{"formula": "SnNiLa4", "sg": "P21/m, no. 11", "xc": "r2SCAN meta-GGA", "shortest La–Ni bond length [angstrom]": 2.68, "shortest La–Sn bond length [angstrom]": 3.30}
{"formula": "Cu3InO2", "sg": "Cmce, no. 64", "xc": "HSE06 hybrid DFT", "remark": "doubtful: it includes the strain energy of another functional's geometry", "formation energy per atom [eV per atom]": -0.46}